compound	space group	method	result
Ca2MnF6	P42/mnm	r2SCAN+U+rVV10	rigidity modulus 22 GPa; Young's modulus of elasticity 60 GPa
Mg3NbFe8	R3m, #160	r2SCAN meta-GGA	rigidity modulus 67.5 GPa; Young's modulus of elasticity 169 GPa; Poisson's ratio ν 0.25; volumetric mass density 6.05 g/cm³; inverse volume compressibility 112 GPa; universal anisotropy 0.08
MgNi6Sn6	P6/mmm, #191	r2SCAN meta-GGA	rigidity modulus 46.6 GPa; Young's modulus of elasticity 124 GPa; Poisson's ratio ν 0.33; volumetric mass density 8.58 g/cm³; inverse volume compressibility 122 GPa; universal anisotropy 0.69
TaCo2B3	Pnma, #62	r2SCAN meta-GGA	rigidity modulus 193 GPa; Young's modulus of elasticity 474 GPa; Poisson's ratio ν 0.23; volumetric mass density 10.4 g/cm³; inverse volume compressibility 290 GPa; universal anisotropy 0.11
Y2NiGeO6	P21/c, #14	r2SCAN+U	rigidity modulus 90.9 GPa; Young's modulus of elasticity 236 GPa; Poisson's ratio ν 0.30; volumetric mass density 6.15 g/cm³; inverse volume compressibility 193 GPa; universal anisotropy 0.18
BaNi2In	P63/mmc, #194	r2SCAN meta-GGA	rigidity modulus 21.0 GPa; Young's modulus of elasticity 56.4 GPa; Poisson's ratio ν 0.34; volumetric mass density 6.57 g/cm³; inverse volume compressibility 57.0 GPa; universal anisotropy 1.7
C9H5N3S	P-1	r2SCAN+rVV10	rigidity modulus 6.0 GPa; Young's modulus of elasticity 15.7 GPa; Poisson's ratio ν 0.30; volumetric mass density 1.61 g/cm³; inverse volume compressibility 11.8 GPa; universal anisotropy 6.8
PtCu2Al6	Immm, #71	r2SCAN meta-GGA	rigidity modulus 55.8 GPa; Young's modulus of elasticity 144 GPa; Poisson's ratio ν 0.29; volumetric mass density 5.50 g/cm³; inverse volume compressibility 116 GPa; universal anisotropy 0.10
ordered Mg1.5Zn3.5Pd	R-3m, #166	r2SCAN meta-GGA	rigidity modulus 42.9 GPa; Young's modulus of elasticity 110 GPa; Poisson's ratio ν 0.29; volumetric mass density 6.42 g/cm³; inverse volume compressibility 86.5 GPa; universal anisotropy 0.09
NbPd2Al3	P4/mmm, #123	r2SCAN meta-GGA	rigidity modulus 65.9 GPa; Young's modulus of elasticity 175 GPa; Poisson's ratio ν 0.32; volumetric mass density 7.13 g/cm³; inverse volume compressibility 165 GPa; universal anisotropy 1.5
Zr3AgC	Cmcm, #63	r2SCAN meta-GGA	rigidity modulus 57.7 GPa; Young's modulus of elasticity 151 GPa; Poisson's ratio ν 0.31; volumetric mass density 7.12 g/cm³; inverse volume compressibility 128 GPa; universal anisotropy 0.55
Rb2PtS2	Immm	r2SCAN+rVV10	rigidity modulus 21.7 GPa; Young's modulus of elasticity 55.3 GPa; Poisson's ratio ν 0.28; volumetric mass density 5.54 g/cm³; inverse volume compressibility 39.0 GPa; universal anisotropy 1.4